Computed values

Q: What does r2SCAN give for V2Ru (1 0 1) (I4/mmm, tetragonal) (V termination above Ru)?
A: The outer atoms move out from slab middle (V) is -0.18 Å.

Task: estimate the r²SCAN+rVV10 result for AuSbTe (1 1 0) (C2/c, monoclinic) (AuTe termination above Sb).
Answer: outer atoms move out from slab middle (Au) -0.44 Å and outer atoms move out from slab middle (Te) 0.16 Å

Q: What does r2SCAN give for LaSiO3F (10-12) (P-62c, hexagonal) (F termination above SiO2)?
A: The outer atoms move out from slab middle (F) is -0.12 Å.

Q: What does r2SCAN give for the (10-12) surface of BiTiTaO6 (P-31c) (ending in 2 O over 2 O and TiTa)?
A: The outer atoms move out from slab middle (O) is -0.07 Å.

Task: estimate the r2SCAN result for the (111) surface of SmAu2In (Fm-3m) (ending in half a plane of In over Au).
Answer: outer atoms move out from slab middle (In) -0.30 Å

Q: What does r2SCAN give for Mg13Al14 (3 1 0) (Im-3m, cubic) (Al termination above 2 Al (out of MgAl3), Mg, Mg2Al2, MgAl (out of MgAl3) and 2 Mg)?
A: The outer atoms move out from slab middle (Al) is -0.36 Å.

Task: estimate the r2SCAN result for Ti5TaC6 (1 3 1) (C2/m, monoclinic) (Ti5TaC6 termination above Ti5TaC6).
Answer: outer atoms move out from slab middle (C) 0.02 Å, outer atoms move out from slab middle (Ti) -0.10 Å and outer atoms move out from slab middle (Ta) -0.10 Å

Task: estimate the r²SCAN+rVV10 result for BiSb2Te3 (0001) (P-3m1, trigonal) (Te termination above Bi).
Answer: outer atoms move out from slab middle (Te) 0.00 Å

Q: What does r2SCAN give for the (100) surface of ZrMoN2 (Pnma) (ending in Zr over N, N and Mo)?
A: The outer atoms move out from slab middle (Zr) is -0.37 Å.

Q: What does r2SCAN give for the (0001) surface of LaRu3B2 (P6/mmm) (ending in half a plane of Ru over LaB2)?
A: The outer atoms move out from slab middle (Ru) is -0.31 Å.

Task: estimate the r2SCAN result for InAlN2 (1 1 0) (Pmc2_1, orthorhombic) (InAlN2 termination above InAlN2).
Answer: outer atoms move out from slab middle (Al) -0.37 Å and outer atoms move out from slab middle (In) -0.12 Å

Task: estimate the r²SCAN+U result for orthorhombic neodymium orthoferrite (0 0 1) (2 O termination above O).
Answer: outer atoms move out from slab middle (O) -0.24 Å

Q: What does r²SCAN+rVV10 give for chalcopyrite silver gallium telluride (1 1 0) (Te termination above AgGa)?
A: The outer atoms move out from slab middle (Te) is 0.48 Å.

Q: What does r2SCAN give for Ca4In2N (1 0 3) (I4_1/amd, tetragonal) (Ca2In termination above Ca2InN)?
A: The outer atoms move out from slab middle (In) is -0.20 Å and the outer atoms move out from slab middle (Ca) is -0.16 Å.

Q: What does r2SCAN give for Sr2W2N5 (0 1 0) (C2/m, monoclinic) (Sr2W2N5 termination above Sr2W2N5)?
A: The outer atoms move out from slab middle (Sr) is 0.00 Å and the outer atoms move out from slab middle (W) is -0.19 Å.

Task: estimate the r2SCAN result for o-MoRuP (0 0 1) (Mo termination above P).
Answer: outer atoms move out from slab middle (Mo) -0.32 Å